First-principles data

| Compound | Symmetry | System | Theory | Remark | Result |
|---|---|---|---|---|---|
| amorphous Hf53W28Ge12Ti7 oxide | - | - | r²SCAN+rVV10 | a learned potential made the glass; the cells have voids | high-frequency dielectric constant 3.84; total static dielectric constant 15.5 |
| hexagonal Zr₅NiSb₃ | #193 | double counting: fixed, bands: r2scan, kelvin: 600 | r²SCAN+DMFT at 600 K with a fixed double counting, paramagnetic | - | gap in the paramagnetic DMFT spectral function 0.0 eV; m*/m_band (DMFT) 1.03 |